DFT results

## (0 1 0)-oriented RbHgSbSe<sub>3</sub> surface in P2<sub>1</sub>/c, monoclinic, terminated by a half-occupied layer of Sb over 2 Se
r2SCAN+rVV10 results
half the trace of the surface stress tensor (tensile positive): -0.2 N/m

## (1 0 1)-oriented SrPt<sub>2</sub>Ge<sub>2</sub> surface in P4/nmm, tetragonal, terminated by a half-occupied layer of Sr over PtGe
r2SCAN meta-GGA results
half the trace of the surface stress tensor (tensile positive): 1.2 N/m

## (1 1 0)-oriented Co<sub>5</sub>Ge<sub>3</sub> surface in Cmmm, orthorhombic, terminated by a half-occupied layer of CoGe over Co
r2SCAN meta-GGA results
half the trace of the surface stress tensor (tensile positive): 2.2 N/m

## diamond (C), (1 1 0) face, terminated by a half-occupied layer of C over C
r2SCAN meta-GGA results
half the trace of the surface stress tensor (tensile positive): 1.2 N/m

## (10-11)-oriented Li<sub>5</sub>In<sub>4</sub> surface in P-3m1, trigonal, terminated by Li over In, Li and In
r2SCAN meta-GGA results
half the trace of the surface stress tensor (tensile positive): 1.3 N/m

## (1 1 0)-oriented L12 Ni<sub>3</sub>Al surface, terminated by a half-occupied layer of Ni over NiAl
r2SCAN meta-GGA results
half the trace of the surface stress tensor (tensile positive): 1.7 N/m

## (0001)-oriented BaCu<sub>2</sub>Ga surface in R-3m, rhombohedral, terminated by a half-occupied layer of Ba over Cu
r2SCAN meta-GGA results
half the trace of the surface stress tensor (tensile positive): 0.4 N/m

## tetragonal BaTiO3 in P4mm, (210) surface, ending in half a plane of BaO over TiO2
r2SCAN meta-GGA results
half the trace of the surface stress tensor (tensile positive): -0.5 N/m

## (1 0 0)-oriented Li<sub>7</sub>Sn<sub>2</sub> surface in Cmmm, orthorhombic, terminated by 2 Li over Li<sub>3</sub>Sn
r2SCAN meta-GGA results
half the trace of the surface stress tensor (tensile positive): 0.3 N/m

## (0 0 1)-oriented Ba<sub>4</sub>Zr<sub>3</sub>O<sub>10</sub> surface in I4/mmm, tetragonal, terminated by O over Ba
r2SCAN meta-GGA results
half the trace of the surface stress tensor (tensile positive): 1.3 N/m

## (1 0 -1)-oriented Sr<sub>2</sub>Cu<sub>2</sub>HfS<sub>5</sub> surface in C2/m, monoclinic, terminated by Cu over S
r2SCAN meta-GGA results
half the trace of the surface stress tensor (tensile positive): 0.1 N/m

## (3 1 -1)-oriented Y<sub>2</sub>Mg<sub>3</sub>Ag<sub>2</sub> surface in C2/m, monoclinic, terminated by Ag over Y
r2SCAN meta-GGA results
half the trace of the surface stress tensor (tensile positive): 0.4 N/m